Computed values

Crystal	Symmetry	Method	Result
Y2VO5	P212121	r2SCAN+U	electron effective mass along the a axis 2.2 m_0
Sc3MoN4	P2/c	r2SCAN meta-GGA	me* (22° from c*) 0.34 m_0; b-axis electron effective mass 0.52 m_0; electron effective mass in a direction tilted 22 degrees from the a axis 2.4 m_0
MnSnWO6	P-31c	r2SCAN+U	effective mass of conduction electrons within the a–b plane 0.58 m_0
PbGaSbO6	P-31c	r2SCAN meta-GGA	effective mass of conduction electrons within the a–b plane 0.16 m_0; me* along c 0.12 m_0